First-principles data

Crystal & Space group & Functional & Result \\
\hline
ZrTiTe4 & P2/m & r2SCAN+D3(BJ) & unit cell volume (6 atoms) 173.4 Å³ \\
Cd$_{2}$O(OH)$_{2}$ & No. 164 & r2SCAN+rVV10 & unit cell volume 76.16 Å³; number of formula units Z 1 \\
sodium copper chromium fluoride (NaCu$_{4}$CrF$_{12}$) & No. 65 & PBE+U & unit cell volume (Z = 2) 450.7 Å³; volume per atom 12.52 Å³ \\
calcium magnesium bismuth fluoride (CaMgBiF) & No. 129 & optB88-vdW & unit cell volume 180.2 Å³; number of formula units Z 2 \\
Lu$_{3}$SbSe$_{6}$ & No. 15 & r2SCAN+rVV10 & unit cell volume 1092 Å³; number of atoms in the cell 40 \\
YScCTe & No. 187 & MS1 & unit cell volume 163.2 Å³; number of atoms in the cell 8 \\
alpha-molybdenum diboride & No. 191 & optB88-vdW & unit cell volume (Z = 1) 26.66 Å³ \\
Si3Ge2C3 & C2 & DFT-PBEsol & unit cell volume (16 atoms) 211.6 Å³; volume per atom 13.23 Å³ \\